Computed values

r²SCAN predicts that Mg<sub>4</sub>Sr<sub>3</sub>Y [P4/mmm, no. 123] has a total magnetic moment per atom of 0.03 μB per atom.

HSE06 + SOC gives the interface of Hg<sub>0.1875</sub>Mg<sub>0.8125</sub>S with MgS<sub>0.1875</sub>Se<sub>0.75</sub>Te<sub>0.0625</sub>, (001) orientation, at the in-plane lattice constant of Zn<sub>0.625</sub>Cd<sub>0.375</sub>Se a conduction band lineup (MgS<sub>0.1875</sub>Se<sub>0.75</sub>Te<sub>0.0625</sub> measured from Hg<sub>0.1875</sub>Mg<sub>0.8125</sub>S) of 0.628 eV, a valence band lineup (Hg<sub>0.1875</sub>Mg<sub>0.8125</sub>S measured from MgS<sub>0.1875</sub>Se<sub>0.75</sub>Te<sub>0.0625</sub>) of -0.476 eV, a calculated band gap of Hg<sub>0.1875</sub>Mg<sub>0.8125</sub>S of 3.10 eV and a calculated band gap of MgS<sub>0.1875</sub>Se<sub>0.75</sub>Te<sub>0.0625</sub> of 3.25 eV.

r²SCAN gives ordered YTe<sub>0.5</sub>Se<sub>0.5</sub> [R3m, no. 160] a shear modulus G of 36 GPa and an elastic modulus of 93 GPa.

r²SCAN+rVV10 gives HoTb<sub>2</sub>Te<sub>6</sub>Tl<sub>3</sub> [C2/m, no. 12] an energy separation between the two highest valence bands of 0.91 eV.

r²SCAN+U gives BaCe2O4 [Pnma] a μ_0M_s of 0.19 T.

In the lab, HfGeO4 (I41/a) shows a bulk modulus of 242 GPa. DFT-LDA predicts that scheelite-type hafnium germanate has a bulk elastic modulus of 250 GPa.

r²SCAN+rVV10 with HSE06 band edges predicts that a nitrogen-on-fluorine antisite (N<sub>F</sub>) in F<sub>2</sub>NP [Cmc2<sub>1</sub>, no. 36] has a N<sub>unpaired</sub> (q = +1) of 1, a N<sub>unpaired</sub> (q = 0) of 0.00, a N<sub>unpaired</sub> (q = -1) of 1 and a N<sub>unpaired</sub> (q = -2) of 0.00.

r²SCAN predicts that MgRh<sub>3</sub>Y<sub>2</sub> [P-3m1, no. 164] has a shear modulus G of 47.5 GPa, an elastic modulus of 126 GPa, a Poisson ratio of 0.32, a D<sub>calc</sub> of 7.74 g cm⁻³, an inverse volume compressibility of 118 GPa and a universal anisotropy index A^U of 0.01.

r²SCAN+rVV10 predicts that InP(110)/LaP(100), lattice match 2 has a work per unit area to separate the interface into two free surfaces of 0.682 J/m2, a shortest nearest-neighbour distance across the interface of 2.23 Å and a dipole potential step across the interface of 0.546 eV.

r²SCAN+U shifted to the HSE06 gap predicts that O<sub>3</sub>PuV [P-1, no. 2] has a calculated optical absorption onset relative to E<sub>g</sub> of 0.04 eV, a direct absorption edge (α = 10 μm⁻¹) of 2.58 eV, a direct absorption coefficient at 589 nm of 0.00 per μm and an ideal solar cell efficiency for a 0.5 μm thick absorber with direct absorption only of 11.7 %.

PET-OMAD-S (machine-learned potential) predicts that CCd<sub>2</sub>SiTi<sub>4</sub> [P2/m, no. 10] (1 + 1 superlattice) has a ΔH<sub>f</sub> of -0.33 eV atom⁻¹.

GGA-PBEsol gives NbWSiP [Imm2] a lowest zone-centre optic mode frequency (negative when imaginary) of 165.8 cm^-1.